First-principles data

NiSi2 (Fm-3m) | GGA-PBEsol | volume of the unit cell 157.4 Å³ | number of atoms in the cell 12
Ca2CuAl7 (P4mm) | HSE06 | volume of the unit cell (10 atoms) 199.7 Å³ | volume per atom 19.97 Å³
BiNbTi2Zr4 (Amm2) | MACE-MPA-0 (machine-learned potential) | cell volume V 338.6 Å³ | number of formula units Z 2
O10Sr4Ti3 (I4/mmm) | GGA-PBEsol | cell volume 424.9 Å³ | number of atoms in the cell 34